Calculated properties

GdRb₂F₅ in Pnma, #62
functional: r²SCAN
per-atom electron population of the occupied Rb(4p) states: 6.0
occupied Rb 4p band center relative to the valence band maximum: -7.06 eV
per-atom electron population of the occupied Gd(5d) states: 1.0
occupied Gd 5d band center relative to the valence band maximum: -2.02 eV
per-atom electron population of the occupied Gd(4f) states: 7.1
occupied Gd 4f band center relative to the valence band maximum: -0.70 eV

Ag2AuSnS4 in I-42m
functional: r²SCAN
per-atom electron population of the occupied Ag(4d) states: 9.8
EF-referenced center of mass of the occupied Ag 4d partial DOS: -3.40 eV
per-atom electron population of the occupied Au(5d) states: 9.5
EF-referenced center of mass of the occupied Au 5d partial DOS: -3.34 eV
per-atom electron population of the occupied Sn(5s) states: 1.2
EF-referenced center of mass of the occupied Sn 5s partial DOS: -8.63 eV

Tl₃AuLi₄ in P4/mmm, #123
functional: r²SCAN
per-atom electron population of the occupied Au(5d) states: 9.8
EF-referenced center of mass of the occupied Au 5d partial DOS: -4.38 eV
per-atom electron population of the occupied Tl(6s) states: 1.5
EF-referenced center of mass of the occupied Tl 6s partial DOS: -6.48 eV
per-atom electron population of the occupied Tl(6p) states: 2.3
EF-referenced center of mass of the occupied Tl 6p partial DOS: -2.35 eV

ReHoBa₂O₆ in Fm-3m, #225
functional: r²SCAN
per-atom electron population of the occupied O(2p) states: 5.0
EF-referenced center of mass of the occupied O 2p partial DOS: -4.43 eV

SnEu₂Br₆ in R-3m, #166
functional: r²SCAN+rVV10
per-atom electron population of the occupied Br(4p) states: 5.3
EF-referenced center of mass of the occupied Br 4p partial DOS: -4.63 eV

RhCa₅ in C2/m, #12
functional: r²SCAN
per-atom electron population of the occupied Rh(4d) states: 9.1
EF-referenced center of mass of the occupied Rh 4d partial DOS: -1.79 eV

C₂₂H₂₄CoN₄O₈ in P-1, #2
functional: r²SCAN+rVV10
per-atom electron population of the occupied C(2p) states: 2.6
occupied C 2p band center relative to the valence band maximum: -5.77 eV
per-atom electron population of the occupied O(2p) states: 4.9
occupied O 2p band center relative to the valence band maximum: -5.03 eV

In₄Rh₂Sc₅ in Pbam, #55
functional: r²SCAN
per-atom electron population of the occupied In(5p) states: 2.5
EF-referenced center of mass of the occupied In 5p partial DOS: -2.48 eV

GaPd₉Zr₂ in P4/mmm, #123
functional: r²SCAN
per-atom electron population of the occupied Zr(4d) states: 2.8
EF-referenced center of mass of the occupied Zr 4d partial DOS: -3.17 eV
per-atom electron population of the occupied Pd(4d) states: 9.3
EF-referenced center of mass of the occupied Pd 4d partial DOS: -3.03 eV
per-atom electron population of the occupied Ga(4s) states: 1.3
EF-referenced center of mass of the occupied Ga 4s partial DOS: -6.22 eV

NiH₃IO₆·6H₂O in Pc, #7
functional: r²SCAN+rVV10
per-atom electron population of the occupied O(2p) states: 5.0
occupied O 2p band center relative to the valence band maximum: -4.19 eV

ScFeO₃ in Pnma, #62
functional: r²SCAN+U
per-atom electron population of the occupied Fe(3d) states: 5.7
occupied Fe 3d band center relative to the valence band maximum: -5.55 eV
per-atom electron population of the occupied Sc(3d) states: 1.2
occupied Sc 3d band center relative to the valence band maximum: -3.09 eV
per-atom electron population of the occupied O(2p) states: 5.1
occupied O 2p band center relative to the valence band maximum: -2.75 eV

Mn in Cmcm
functional: r²SCAN
per-atom electron population of the occupied Mn(3d) states: 5.6
EF-referenced center of mass of the occupied Mn 3d partial DOS: -3.36 eV

AgPd₅Te in P4/mmm, #123
functional: r²SCAN
per-atom electron population of the occupied Pd(4d) states: 9.4
EF-referenced center of mass of the occupied Pd 4d partial DOS: -2.51 eV
per-atom electron population of the occupied Ag(4d) states: 9.8
EF-referenced center of mass of the occupied Ag 4d partial DOS: -4.00 eV
per-atom electron population of the occupied Te(5s) states: 1.7
EF-referenced center of mass of the occupied Te 5s partial DOS: -12.79 eV

La2Pt3CuP4 in P-4m2
functional: r²SCAN
per-atom electron population of the occupied Cu(3d) states: 9.7
EF-referenced center of mass of the occupied Cu 3d partial DOS: -3.39 eV
per-atom electron population of the occupied P(3p) states: 3.6
EF-referenced center of mass of the occupied P 3p partial DOS: -4.63 eV

Sr2AuAl4Si3 in P-4m2
functional: r²SCAN
per-atom electron population of the occupied Au(5d) states: 9.6
EF-referenced center of mass of the occupied Au 5d partial DOS: -5.62 eV
per-atom electron population of the occupied Al(3p) states: 2.2
EF-referenced center of mass of the occupied Al 3p partial DOS: -4.24 eV
per-atom electron population of the occupied Si(3p) states: 3.2
EF-referenced center of mass of the occupied Si 3p partial DOS: -3.73 eV

GaNiMn₂C in P4/mmm, #123
functional: r²SCAN
per-atom electron population of the occupied Mn(3d) states: 5.6
EF-referenced center of mass of the occupied Mn 3d partial DOS: -2.74 eV
per-atom electron population of the occupied Ni(3d) states: 8.7
EF-referenced center of mass of the occupied Ni 3d partial DOS: -2.23 eV
per-atom electron population of the occupied Ga(4s) states: 1.3
EF-referenced center of mass of the occupied Ga 4s partial DOS: -7.29 eV

C₁₂H₁₄O₄S in P2₁, #4
functional: r²SCAN+rVV10
per-atom electron population of the occupied S(3p) states: 1.7
occupied S 3p band center relative to the valence band maximum: -6.20 eV

Pt₃PdY₄ in Pmm2, #25
functional: r²SCAN
per-atom electron population of the occupied Y(4d) states: 1.9
EF-referenced center of mass of the occupied Y 4d partial DOS: -2.61 eV
per-atom electron population of the occupied Pd(4d) states: 9.3
EF-referenced center of mass of the occupied Pd 4d partial DOS: -3.35 eV
per-atom electron population of the occupied Pt(5d) states: 9.0
EF-referenced center of mass of the occupied Pt 5d partial DOS: -3.43 eV

WHo₂Ba₃O₉ in P-3m1, #164
functional: r²SCAN
per-atom electron population of the occupied O(2p) states: 5.0
occupied O 2p band center relative to the valence band maximum: -1.86 eV

Rh6Ir2Pt in C2/m
functional: r²SCAN
per-atom electron population of the occupied Rh(4d) states: 8.2
EF-referenced center of mass of the occupied Rh 4d partial DOS: -3.16 eV
per-atom electron population of the occupied Ir(5d) states: 7.8
EF-referenced center of mass of the occupied Ir 5d partial DOS: -3.83 eV
per-atom electron population of the occupied Pt(5d) states: 8.8
EF-referenced center of mass of the occupied Pt 5d partial DOS: -3.97 eV

Np₅LiS₈ in P1, #1
functional: r²SCAN
per-atom electron population of the occupied Np(6d) states: 2.0
per-atom electron population of the occupied Np(5f) states: 4.2
occupied Np 5f band center relative to the valence band maximum: -0.55 eV
per-atom electron population of the occupied S(3p) states: 4.5
occupied S 3p band center relative to the valence band maximum: -3.36 eV

HoCoC2 in Amm2
functional: r²SCAN
per-atom electron population of the occupied Ho(5d) states: 2.0
EF-referenced center of mass of the occupied Ho 5d partial DOS: -3.98 eV
per-atom electron population of the occupied Co(3d) states: 7.8
EF-referenced center of mass of the occupied Co 3d partial DOS: -1.87 eV
per-atom electron population of the occupied C(2p) states: 3.3
EF-referenced center of mass of the occupied C 2p partial DOS: -5.21 eV

NpMgRb₂S₄ in P2/m, #10
functional: r²SCAN+rVV10
per-atom electron population of the occupied Rb(4p) states: 6.0
occupied Rb 4p band center relative to the valence band maximum: -10.74 eV
per-atom electron population of the occupied Np(6d) states: 2.3
per-atom electron population of the occupied Np(5f) states: 3.9
occupied Np 5f band center relative to the valence band maximum: -0.66 eV
per-atom electron population of the occupied S(3p) states: 4.9

MnSb₂H₄F₁₆ in P-1, #2
functional: r²SCAN+U+rVV10
per-atom electron population of the occupied H(1s) states: 0.3
occupied H 1s band center relative to the valence band maximum: -7.69 eV
per-atom electron population of the occupied F(2p) states: 5.6
occupied F 2p band center relative to the valence band maximum: -3.90 eV

Li₅SiP₃ in Cc, #9
functional: r²SCAN
per-atom electron population of the occupied Si(3p) states: 2.5
per-atom electron population of the occupied P(3p) states: 4.5
occupied P 3p band center relative to the valence band maximum: -1.76 eV

Ga₄Rh₃NiCa₂ in P-4m2, #115
functional: r²SCAN
per-atom electron population of the occupied Ni(3d) states: 8.9
EF-referenced center of mass of the occupied Ni 3d partial DOS: -1.75 eV
per-atom electron population of the occupied Rh(4d) states: 8.5
EF-referenced center of mass of the occupied Rh 4d partial DOS: -2.51 eV
per-atom electron population of the occupied Ga(4s) states: 1.3
EF-referenced center of mass of the occupied Ga 4s partial DOS: -6.86 eV

GaCu₃Ca₂Ge₄ in P-4m2, #115
functional: r²SCAN
per-atom electron population of the occupied Cu(3d) states: 9.7
EF-referenced center of mass of the occupied Cu 3d partial DOS: -3.51 eV
per-atom electron population of the occupied Ga(4s) states: 1.1
EF-referenced center of mass of the occupied Ga 4s partial DOS: -7.55 eV
per-atom electron population of the occupied Ga(4p) states: 2.3
EF-referenced center of mass of the occupied Ga 4p partial DOS: -4.65 eV

Sn₂Ga₉In in P4/mmm, #123
functional: r²SCAN
per-atom electron population of the occupied Ga(4p) states: 1.8
EF-referenced center of mass of the occupied Ga 4p partial DOS: -4.04 eV
per-atom electron population of the occupied Sn(5s) states: 1.5
EF-referenced center of mass of the occupied Sn 5s partial DOS: -6.50 eV
per-atom electron population of the occupied Sn(5p) states: 2.2
EF-referenced center of mass of the occupied Sn 5p partial DOS: -3.23 eV

ZnCo₂ZrHf in Imm2, #44
functional: r²SCAN
per-atom electron population of the occupied Zn(3d) states: 9.9
EF-referenced center of mass of the occupied Zn 3d partial DOS: -7.39 eV

HgB4O6F2 in P-1
functional: r²SCAN
per-atom electron population of the occupied F(2p) states: 5.6
occupied F 2p band center relative to the valence band maximum: -3.27 eV

NiMnAs in P-62m, #189
functional: r²SCAN
per-atom electron population of the occupied Mn(3d) states: 5.6
EF-referenced center of mass of the occupied Mn 3d partial DOS: -3.16 eV
per-atom electron population of the occupied Ni(3d) states: 8.9
EF-referenced center of mass of the occupied Ni 3d partial DOS: -2.15 eV
per-atom electron population of the occupied As(4s) states: 1.7
EF-referenced center of mass of the occupied As 4s partial DOS: -12.51 eV

gallium(III) telluride in Cm, #8
functional: r²SCAN+rVV10
per-atom electron population of the occupied Ga(4s) states: 1.2
EF-referenced center of mass of the occupied Ga 4s partial DOS: -6.99 eV
per-atom electron population of the occupied Ga(4p) states: 1.9
per-atom electron population of the occupied Te(5s) states: 1.7
EF-referenced center of mass of the occupied Te 5s partial DOS: -11.16 eV
per-atom electron population of the occupied Te(5p) states: 4.2